Simulation summary

r²SCAN+rVV10 gives C17H19ClN2S (space group Pc) a mh* (⊥ bc plane) of 11 m0 and a mh* (∥ c) of 26 m0.
r2SCAN predicts that TlBa4SbO8 (space group Cmmm) has a mh* (∥ c) of 1.2 m0, a hole effective mass along the a axis of 1.3 m0 and an effective hole mass parallel to b of 7.4 m0.
r²SCAN+rVV10 gives CaAg2Te2 (space group P-3m1) an in-plane (ab) hole effective mass of 0.49 m0 and a mh* (∥ c) of 0.65 m0.
r2SCAN gives Sr2CeThN4 (space group P2/m) an effective hole mass parallel to b of 0.84 m0, a mh* (8° from a*) of 0.94 m0 and a hole band mass in a direction inclined at 8° to [001] of 1.8 m0.
r2SCAN gives NaCu(IO3)3 (space group P-1) a hole band mass in a direction inclined at 5° to [001] of 5.2 m0 and a hole eff. mass (11° from [1−10]) of 20 m0.
r²SCAN+rVV10 gives C26H38N2 (space group P-1) a hole eff. mass (17° from [1−11]) of 26 m0 and a hole eff. mass (29° from [10−1]) of 34 m0.
r2SCAN gives FrCr5Se8 (space group C2/m) a hole eff. mass (11° from [10−1]) of 0.70 m0, an effective hole mass parallel to b of 2.5 m0 and a hole eff. mass (28° from [101]) of 9.1 m0.
r2SCAN predicts that K2Cd(N3)4 (space group C2/m) has a hole band mass in a direction inclined at 2° to [001] of 1.3 m0, a mh* (2° from a*) of 6.7 m0 and an effective hole mass parallel to b of 9.3 m0.
r²SCAN+rVV10 predicts that Sr3Ac2UP6 (space group C2/m) has a hole effective mass along the a axis of 1.1 m0, an effective hole mass parallel to b of 1.6 m0 and an effective mass of holes along c* of 2.7 m0.
r²SCAN+rVV10 predicts that Li2Sn3Br8 (space group C2/m) has a hole eff. mass (2° from [10−1]) of 0.78 m0, a hole eff. mass (21° from ab-plane normal) of 2.1 m0 and an effective hole mass parallel to b of 2.8 m0.
r2SCAN predicts that KEuPdO3 (space group C2/m) has an effective hole mass parallel to b of 1.2 m0, a hole band mass in a direction inclined at 20° to [001] of 15 m0 and a mh* (20° from a*) of 25 m0.
r2SCAN gives Ca3BCNCl2 (space group Pnma) an effective hole mass parallel to b of 1.0 m0, a mh* (∥ c) of 3.9 m0 and a hole effective mass along the a axis of 12 m0.